## monoclinic Ga2Si2O7 (space group P21/c), valence-band holes
r2SCAN with spin–orbit coupling results
remark: The holes are so heavy that they may hop rather than move in bands, which the calculation assumes
S (900 K, doping 1e+18 cm⁻³): 881 uV/K
S (900 K, doping 1e+19 cm⁻³): 683 uV/K
S (900 K, doping 1e+20 cm⁻³): 484 uV/K
S (900 K, doping 1e+21 cm⁻³): 285 uV/K

## monoclinic Ag2Ga2TeSe3 (space group C2)
r2SCAN with spin–orbit coupling results
remark: The undoped crystal's own electrons and holes change the coefficient by 10 μV/K or more up to 10¹⁸ per cm³ at 900 K, and the second set's often at heavier doping and lower temperature too. Those values hang on the gap, and on giving electrons and holes the same relaxation time. r2SCAN usually makes a gap too narrow. HSE06 gives these bands a gap of 1.29 eV
600 K intrinsic carrier concentration: 5.6e+15 per cm³
900 K intrinsic carrier concentration: 1.7e+17 per cm³

## hexagonal Y3AsTe3 (space group P63/m)
hybrid DFT (HSE06) results
calculated band-gap energy: 0.6 eV

## orthorhombic ScHfNO2 (space group I212121)
DFT-PBEsol results
frequency of the lowest Γ-point optical mode (negative values denote imaginary frequencies): 66.24 cm-1
orientationally averaged electronic relative permittivity εr,∞: 6.242
n_avg (long-wavelength limit, mean over directions): 2.498

## GaSb(110) (F-43m)/PbS(110) (Fm-3m) heterojunction, lattice match 3
r2SCAN+rVV10 with HSE06 band edges results
VBO (GaSb relative to PbS): 0.726 eV
CBO (GaSb relative to PbS): 0.897 eV

## monoclinic W(BO3)2 (space group C2/m)
r2SCAN+rVV10 results
energy above the convex hull: 126 meV atom⁻¹
crystal binding energy relative to isolated atoms: 6.58 eV atom⁻¹
ρ: 4.72 g/cm3
DFT+SOC formation energy: -2.338 eV atom⁻¹

## hexagonal calcium rhodium tin silicide (Ca3Rh9Sn3Si2) (space group P-62m)
DFT (r2SCAN) results
EFG tensor eigenvalue Vzz for Ca: 2.15 ×10²¹ V/m²
(Vxx − Vyy)/Vzz at the Ca site: 0.26
unsigned quadrupole coupling constant (QCC) of Ca: 2.12 MHz
highest Ca NQR frequency: 0.451 MHz
EFG tensor eigenvalue Vzz for Sn: 9.82 ×10²¹ V/m²
(Vxx − Vyy)/Vzz at the Sn site: 0.12

## EuRhSi3 (space group I4mm)
DFT (r2SCAN) results
average net Bader charge per Eu atom: 1.37 e
average net Bader charge per Rh atom: -1.53 e
average net Bader charge per Si atom: 0.05 e

## rhombohedral cobalt rhenium fluoride (CoReF6) (space group R-3)
r2SCAN+U results
basal-plane hole effective mass: 16 m₀
m*h,∥c: 12 m₀

## GdScO3(001) (Pnma) with a SrP(10-10) (P-62m) overlayer
r2SCAN+rVV10 results
work of separation W_sep: 1.56 J m⁻²
shortest nearest-neighbour distance across the interface: 2.47 Å

## non-crystalline silicon boron oxynitride (Si0.95B0.05O0.067N1.272)
r2SCAN+rVV10 results
remark: a learned potential made the glass; this method failed its lab check; its conductivities tend to be low
κAF at 600 K: 1.85 W/m-K

## Pb3In2O6 (space group I4/mmm)
TM results
formation energy: -1.2 eV atom⁻¹

## tetragonal scandium hafnium titanium arsenide (ScHfTi2As2) (space group I4mm)
DFT (r2SCAN) results
Ti-projected spin moment magnitude from a calculation with spin-orbit coupling: 0.53 Bohr magnetons

## orthorhombic lanthanum nickel germanide (LaNiGe2) (space group Cmcm)
phonons alone in r2SCAN, at 300 K results
electron mean free path λ (300 K): 6.5 nm
intrinsic (phonon-limited) resistivity ρ at 300 K: 25.36 μΩ-cm

## monoclinic lithium gadolinium tungsten oxide (LiGdW2O8) (space group P2/c)
DFT (r2SCAN) results
E(VB) − E(VB−1) in the spin channel of the valence-band maximum: 0.02 eV

## trigonal iron neptunium bromide (FeNpBr6) (space group P-31m)
r2SCAN+U+rVV10 results
Fe-projected spin moment magnitude from a calculation with spin-orbit coupling: 3.65 Bohr magnetons
Np-projected spin moment magnitude from a calculation with spin-orbit coupling: 2.85 Bohr magnetons

## monoclinic tungsten phosphide (W2P3) (space group C2/m)
DFT (r2SCAN) results
bare Drude plasma energy: 2.89 eV
minimum principal-axis bare plasma energy ħω_p,min: 2.10 eV
lowest plasmon energy ħω_pl: 22.67 eV
percentage of solar radiation absorbed by an opaque slab: 52 %
luminous transmittance of a 10 nm thick film: 29 %
width of the hyperbolic frequency range: 0.00 eV

## ZrN(100) (Fm-3m) with a BeO(11-20) (P63mc) overlayer
r2SCAN+rVV10 results
remark: this method missed its lab check
zero-frequency relative permittivity of the film's bulk crystal in the out-of-plane direction: 6.71
high-frequency relative permittivity ε∞ of the film's bulk crystal along the interface normal: 2.95

## cubic barium yttrium osmium oxide (Ba2YOsO6) (space group Fm-3m)
r2SCAN and HSE06 results
static dielectric constant κ: 22

## rhombohedral intermetallic Sc4Ni2RhGa (space group R-3m)
DFT (r2SCAN) results
remark: metallic, and in good metals electrons carry most of the heat
B/G: 2.20
longitudinal sound velocity vL: 5.57 km/s
transverse wave speed cT: 2.96 km/s
Debye sound velocity vD: 3.31 km/s
T_Debye: 386 K
amorphous limit of the lattice thermal conductivity: 0.98 W/m-K

## cubic Sc2O3 (space group Ia-3), Sc_i
r2SCAN with HSE06 band edges results
transition level ε(2+/3+) measured from the VBM: 3.80 eV
transition level ε(2+/3+) measured down from the CBM: 1.90 eV
transition level ε(+/2+) measured from the VBM: 4.61 eV
transition level ε(+/2+) measured down from the CBM: 1.08 eV
transition level ε(0/+) measured from the VBM: 4.90 eV
transition level ε(0/+) measured down from the CBM: 0.79 eV

## tetragonal Cs2SiIBr5 (space group I4mm)
r2SCAN+rVV10 shifted to the HSE06 gap results
zero-frequency electronic refractive index: 1.92
optical dielectric constant: 3.67
n at 589 nm: 2.00
Δn(λ → ∞): 0.044
refractive-index anisotropy at 589 nm: 0.070
direct absorption onset at α = 1 μm⁻¹: 2.59 eV

## monoclinic intermetallic RhCoRu2Ni2 (space group Cm)
DFT (r2SCAN) results
formation energy: 0.1 eV atom⁻¹

## Au2TeS (space group Cm)
r2SCAN with spin–orbit coupling results
remark: The undoped crystal's own electrons and holes change the coefficient by 10 μV/K or more up to 10²⁰ per cm³ at 300 K, up to 10²¹ at 600 K and up to 10²¹ at 900 K, and the second set's often at heavier doping and lower temperature too. Those values, of which some even have their sign reversed, hang on the overlap, and on giving electrons and holes the same relaxation time. r2SCAN can close a real gap. HSE06 gives these bands no gap
S (undoped, 300 K): -5 uV/K
S (undoped, 600 K): -12 uV/K
S (undoped, 900 K): -18 uV/K